Within r²SCAN, MgMoO$_6$Y$_2$ in P2$_1$/c (remark: the magnetic order is undecided) is found to have a net moment of 0.00 μB per atom.